At the DFT-HSE06 level, the (2-1-13) face of Li8PbO6 (octalithium plumbate) (#148) (Li termination above Li, Li and 2 O, from the bulk band edges) shows a surface electron affinity of 1.6 eV.
According to DFT-HSE06, orthorhombic silicon phosphide (#36) has an electronic permittivity of 7.98, a refractive index of 2.83, a birefringence of 0.540, a reflectance below the gap of 0.228 and an electronic polarisability of 6.94 Å³ per formula unit.